Formula, Symmetry, System, Functional, Remark, Result
SrYPd2Ga2, P-3m1, -, r2SCAN, -, unscreened plasma energy of free electrons 5.02 eV; least unscreened plasma energy over polarisations 2.93 eV; lowest plasmon 12.09 eV; plasmonic quality −ε1/ε2 at 633 nm 0.77; sunlight absorbed by an opaque piece 35 %; daylight through a 10 nm film 45 %
orthorhombic BaCaMnS3, "Pnma, no. 62", -, r2SCAN, -, largest spin moment within a sphere 3.99 μB; best other order less best altermagnet -65 meV per magnetic atom
rhombohedral AsCuGeS, "R3m, no. 160", missing copper atom, r2SCAN with HSE06 band edges, -, transition level above valence band (0/-1) 0.07 eV; transition level below conduction band (0/-1) 0.32 eV
La2Pd4GaSn, P-3m1, -, r2SCAN, -, nearest neighbours (Pd–Ga) 2.70 Å; nearest neighbours (Pd–Sn) 2.73 Å; nearest neighbours (La–Pd) 2.97 Å
NbTe2Br2, P-1, -, PET-OMat-S+D3(BJ) (machine-learned potential), -, lowest optical phonon at the zone centre (negative if imaginary) 60.92 cm⁻¹
tetragonal AgAl2Ti, "P4/mmm, no. 123", -, r2SCAN, -, bulk modulus 119 GPa
MnZrTe3, P21/m, at 300 K, r2SCAN+rVV10, -, median speed (heat carriers along the best direction) 1.3 km/s; median lifetime (heat carriers along the best direction) 7.4 ps
Nb3Mo5, Imm2, -, r2SCAN, -, formation energy -0.11 eV/atom
tetragonal AgCu2NbSe4, "P-42m, no. 111", "strontium at the silver position, defect formation energy minimized over growth conditions", r2SCAN+rVV10 with HSE06 band edges, -, formation energy with Fermi level in mid gap 2.14 eV
Sc2Mo4Ni3C3, C2/c, -, r2SCAN, -, resistivity times mean free path along worst axis 25.4 ×10⁻¹⁶ Ω m²; spin polarisation of current 9 %
chalcopyrite zinc tin diphosphide, -, -, HSEsol, -, volume 22.2 Å³/atom
orthorhombic AlGaN2 (100) [wurtzite (11-20)] covered by C15 ZrW2 (110), -, -, r2SCAN+rVV10, -, shortest distance across 1.91 Å; interface dipole -0.382 eV
tetragonal AlLa2Pd3Zn4, "P-4m2, no. 115", "neutral palladium on the zinc site (site 2 of 3), supercell size: 30 atoms", r2SCAN, -, mean outward shift of the defect site's first shell of neighbours 0.011 Å; largest shift of a host atom 0.216 Å
tetragonal Sc5Se4, "I4/m, no. 87", -, r2SCAN+rVV10, -, elongation of the equilibrium shape 1.45; flatness of the equilibrium shape 1; share of the equilibrium shape on its main form of face 57 %; mean surface energy of the equilibrium shape 0.76 J/m²; formation energy of a 5 nm particle -1.371 eV per atom; sphericity of the equilibrium shape 0.88
wurtzite gallium mononitride, -, tin at the gallium position paired with tin at the gallium position, r2SCAN, at or just beyond a band edge in HSE06, transition level above valence band (+1/0) 2.58 eV
hexagonal As7Co12La2, "P-6, no. 174", -, r2SCAN, -, mean Bader charge (La) 1.47 e; mean Bader charge (Co) 0.10 e; mean Bader charge (As) -0.60 e
tetragonal indium(II) oxide, "I4/mmm, no. 139", -, HSE06, -, "complexity factor of the holes in HSE06 8.4; hole mass in HSE06, in the lightest direction 0.13 mₑ; hole mass in HSE06, in the heaviest direction 4.95 mₑ; least vertical distance from the holes' band to the next, near its edge, in HSE06 1.82 eV; assured complexity factor of the holes in HSE06 8.4; assured density-of-states mass of the holes in HSE06 1.51 mₑ"
triclinic Ag4Al2Zn3, "P-1, no. 2", -, r2SCAN, -, elastic constant (C44) 42.5 GPa; elastic constant (C55) 47.1 GPa; elastic constant (C66) 45.0 GPa; elastic constant (C14) 0.8 GPa; elastic constant (C15) 11.5 GPa; elastic constant (C16) -0.5 GPa
hexagonal AgGdO2, "P6_3/mmc, no. 194", -, r2SCAN, -, electron mass (in the ab plane) 0.90 m_e; electron mass (along c) 0.43 m_e
CuGa3As2Te2, P-4m2, -, r2SCAN and r2SCAN+rVV10, -, highest polar longitudinal frequency 271 cm-1
orthorhombic CCaCo2P, "Cmcm, no. 63", -, r2SCAN, -, states at the Fermi level 0.32 per eV per atom
rhombohedral BaO2V, "R-3m, no. 166", -, CHGNet 0.3.0 (machine-learned potential), not the ground state, lowest optical phonon at the zone centre (negative if imaginary) 91.60 cm⁻¹
Li2NbF6, P-31m, "(10-11) surface, 12.5 Å film", LDA, doubtful, work function 4.22 eV
monoclinic La5Rh2, "C2/c, no. 15", -, r2SCAN, -, field gradient Vzz (Rh) 10.2 ×10²¹ V/m²; field gradient's asymmetry (Rh) 0.87
hexagonal AgIn3PdPtY3, "P-6, no. 174", -, r2SCAN, -, resistivity times mean free path along worst axis 32.3 ×10⁻¹⁶ Ω m²
tetragonal Br5Cs2HfI, "I4mm, no. 107", uniaxially strained by +2% along [110], PBEsol, -, lowest optical phonon at the zone centre (negative if imaginary) 17.77 cm⁻¹; mean electronic relative permittivity 3.627; long-wavelength refractive index (mean over directions) 1.905
tetragonal MnSc2Si2Ti, "P-4m2, no. 115", -, r2SCAN, -, states at the Fermi level per eV per atom of its element (Sc 3d) 0.67; states at the Fermi level per eV per atom of its element (Ti 3d) 0.75; states at the Fermi level per eV per atom of its element (Mn 3d) 0.55; states at the Fermi level per eV per atom of its element (Si 3p) 0.12
orthorhombic lead tetraborate, "Pmn2_1, no. 31", -, r2SCAN, -, powder d 1.50 pm/V; largest d with pump and harmonic polarised alike 2.14 pm/V; Miller ratio 0.077 pm/V
cubic AgCl6Cs2Rh, "Fm-3m, no. 225", -, PBEsol, -, theoretical smallest direct gap 0.445 eV
cubic TiN (100) on a monoclinic HgCdO2 (100) substrate, -, -, r2SCAN+rVV10 with HSE06 band edges, this method failed a lab check: a barrier's change between two metals on one substrate, electron barrier -0.0228 eV; hole barrier 1.87 eV
monoclinic Nb2O6Pd, "C2/c, no. 15", 600 K, r2SCAN, -, frequency below which heat is carried in 100 nm grains (50%) 78 cm-1; frequency below which heat is carried in 100 nm grains (90%) 335 cm-1
hexagonal Fe3Ni, "P6_3/mmc, no. 194", -, PBEsol, "not the ground state; doubtful: the run may have ended in a false, metastable or unconverged electronic or spin state", lowest optical phonon at the zone centre (negative if imaginary) -506.3 cm⁻¹